With G0W0 from r2SCAN, we obtain for monoclinic CaSiN2 (Cc) (gap: G0W0) a calculated minimum direct G0W0 band gap without excitonic effects of 6.03 eV.